DFT results

r²SCAN gives tetragonal La₂YZnO (#123) a V/N of 24 Å³/atom. r²SCAN predicts that tetragonal Pb₅Po₂Te₂ (#129) has a principal plasma energy ratio ħω_p,mid/ħω_p,max of 1, an α_sol (flat surface) of 36 %, a T_vis (daylight, 10 nm thick film) of 8 %, a plasmonic quality factor −ε_1/ε_2 at 250 nm of 0.92, a reflectance R at λ = 250 nm of 53 % and a reflectance difference between polarizations at 250 nm of 9 points. rSCAN predicts that hexagonal TiSn (#194) has a density of states within about 0.2 eV of the Fermi energy of 0.435 states/eV per atom. r²SCAN+U predicts that AcCoF6 (C2/m) has an E above hull of 15 meV/atom, a volumetric mass density of 6.43 g/cm3 and a formation energy per atom including spin-orbit coupling of -3.343 eV atom⁻¹. r²SCAN gives rhombohedral LaPt₄ZnAl₂ (#166) a V/N of 18 Å³/atom. r²SCAN+U gives monoclinic CaFeSiO₄·H₂O (#9) an average QTAIM atomic volume of Ca of 11.8 Å³, an average QTAIM atomic volume of Fe of 12.5 Å³, an average QTAIM atomic volume of H of 1.5 Å³, an average QTAIM atomic volume of Si of 2.8 Å³ and an average QTAIM atomic volume of O of 15.8 Å³. GGA-PBEsol gives La2Pt4AuSn3 (P-4m2) a density of states within about 0.4 eV of the Fermi energy of 0.600 states/eV per atom. LDA predicts that the monoclinic NaRuPb₂O₆ (001) surface (#14) (16.1 Å film) (remark: doubtful) has an electron work function of 4.4 eV. r²SCAN gives BaZnSnF6 (P3) an E above hull of 49 meV/atom, an atomization energy per atom of 4.38 eV atom⁻¹, a volumetric mass density of 5.37 g/cm3 and a formation energy per atom including spin-orbit coupling of -3.038 eV atom⁻¹. r²SCAN+rVV10 predicts that monoclinic AgPbCl₃ (#8) has an Ag-site V_zz of -2.75 ×10²¹ V/m², a quadrupole asymmetry parameter for silver of 0.42, a Pb-site V_zz of 3.24 ×10²¹ V/m² and a quadrupole asymmetry parameter for lead of 0.36. r²SCAN with HSE06 band edges predicts that a chromium-for-gallium substitution in monoclinic Ga₇BN₈ (#8) (site 4b at 0.34 0.24 0.17, in the growth that favours it most) has a midgap formation energy of 1.12 eV. r²SCAN predicts that trigonal Tl₂WO₄ (#164) has a V/N of 20 Å³/atom.